Compound, Case, Functional, Remark, Result
"glassy O-Si (33.3 at.% Si, balance O)", Eu dopant on a Si site (Eu(Si)), HSE06 hybrid DFT, this method missed its lab check; a learned potential made the glass; HSE06 spreads holes too much in silica, standard deviation over sites of the vertical level above valence band (charge 0 to -1) 0.18 eV; standard deviation over sites of the vertical level above valence band (charge -1 to 0) 0.12 eV; standard deviation over sites of the vertical level above valence band (charge -2 to -1) 0.38 eV
"glassy O-Zr-Al (18.2 at.% Zr and 18.2 at.% Al, balance O)", Co at an interstitial site (Co(i)), HSE06 hybrid DFT, this method missed its lab check; a learned potential made the glass, standard deviation over sites of the vertical level above valence band (charge +3 to +2) 0.86 eV; standard deviation over sites of the vertical level above valence band (charge +2 to +1) 0.40 eV; standard deviation over sites of the vertical level above valence band (charge +1 to +2) 0.29 eV; standard deviation over sites of the vertical level above valence band (charge 0 to +1) 0.28 eV
"glassy O-Ta (28.6 at.% Ta, balance O)", Fe dopant on a Ta site (Fe(Ta)), HSE06 hybrid DFT, this method missed its lab check; a learned potential made the glass; only 3 of 6 sites gave a value, standard deviation over sites of the vertical level above valence band (charge -1 to 0) 0.17 eV
"glassy O-La-Al (20 at.% La and 20 at.% Al, balance O)", H dopant on an O site (H(O)), HSE06 hybrid DFT, this method missed its lab check; a learned potential made the glass; only 3 of 6 sites gave a value, standard deviation over sites of the vertical level above valence band (charge 0 to +1) 0.34 eV; standard deviation over sites of the vertical level above valence band (charge -1 to 0) 0.81 eV
"glassy O-Sr-Ti (20 at.% Sr and 20 at.% Ti, balance O)", Zr dopant on a Ti site (Zr(Ti)), HSE06 hybrid DFT, this method missed its lab check; a learned potential made the glass; only 3 of 6 sites gave a value, standard deviation over sites of the vertical level above valence band (charge +1 to 0) 0.16 eV
glassy SiN (atomic ratio Si:N = 42.9:57.1), native N interstitial (N(i)), HSE06 hybrid DFT, this method missed its lab check in oxides; a learned potential made the glass; only 2 of 6 sites gave a value, standard deviation over sites of the vertical level above valence band (charge -3 to -2) 0.58 eV
"glassy O-In (40 at.% In, balance O)", native O interstitial (O(i)), HSE06 hybrid DFT, this method missed its lab check; a learned potential made the glass; often inside a band, standard deviation over sites of the vertical level above valence band (charge +1 to 0) 0.22 eV
"glassy O-In-Ga-Zn (14.3 at.% In, 14.3 at.% Ga and 14.3 at.% Zn, balance O)", Cr dopant on an In site (Cr(In)), HSE06 hybrid DFT, this method missed its lab check; a learned potential made the glass, standard deviation over sites of the vertical level above valence band (charge +2 to +1) 0.33 eV; standard deviation over sites of the vertical level above valence band (charge 0 to +1) 0.30 eV; standard deviation over sites of the vertical level above valence band (charge -1 to 0) 0.48 eV
"glassy O-Al (40 at.% Al, balance O)", C dopant on an Al site (C(Al)), HSE06 hybrid DFT, this method missed its lab check; a learned potential made the glass; only 3 of 6 sites gave a value, standard deviation over sites of the vertical level above valence band (charge -1 to 0) 0.14 eV